DFT results

Compound & Symmetry & System & Functional & Result \\
\hline
BaSn$_2$O$_3$ & C2/c, #15 & holes in the valence band & HSE06+SOC & thermoelectric power at 600 K and a carrier density of 1e+18 cm⁻³ 617 μV/K; thermoelectric power at 600 K and a carrier density of 1e+19 cm⁻³ 418 μV/K; thermoelectric power at 600 K and a carrier density of 1e+20 cm⁻³ 223 μV/K; thermoelectric power at 600 K and a carrier density of 1e+21 cm⁻³ 63 μV/K \\
RbNbTeO$_6$ & Imma, #74 & - & DFT (r2SCAN) & K/G 1.38; v$_l$ 7.06 km/s; transverse acoustic velocity 4.29 km/s; average sound speed v$_{avg}$ 4.74 km/s; Debye characteristic temperature 570 K; lower limit of lattice thermal conductivity 1.4 W m⁻¹ K⁻¹ \\
Nd$_2$O$_2$(CN$_2$) & P$\bar{3}$m1, #164 & T = 300 K & DFT (r2SCAN) & intragrain lattice thermal conductivity along a for a grain size of 100 nm 7.7 W m⁻¹ K⁻¹; single-grain lattice thermal conductivity κ$_l$ (b axis, 100 nm grain) 7.7 W m⁻¹ K⁻¹; κ$_L$ along c in a single 100 nm grain 3.7 W m⁻¹ K⁻¹ \\
Mg5SnO4(BO3)2 & C2/m & - & DFT (r2SCAN) & electron effective mass along [010] 0.40 m0; m$_e$* at 17° from the ab-plane normal 0.50 m0; effective mass of electrons at an angle of 17° to the crystallographic a axis 0.52 m0 \\